DFT results

[r2SCAN + spin-orbit coupling] VNi14Al (P4/mmm): magnetocrystalline anisotropy energy per unit volume = 0.34 MJ/m³, magneto-crystalline anisotropy energy E_MCA = 0.028 meV per magnetic atom, magnetic anisotropy field HK = 1.9 T, hardness parameter κ = 1.50, upper bound on (BH)_max = 38 kJ/m³, spin-only magnetisation = 0.44 T
[r2SCAN + spin-orbit coupling] V(BF₄)₂ (C2/c): m_orb(V) for M ∥ b = -0.028 μ_B